Simulation summary

We ran r²SCAN on Ba1 O6 Te1 Zr1 (No. 149) and found that its total magnetization is 0.00 μB per formula unit.

We ran LDA on Al1 Fe1 Ru1 Ti1 (No. 216) (remark: other calculations of this phase find no net moment) and found that its total magnetization is 0.68 μB per formula unit.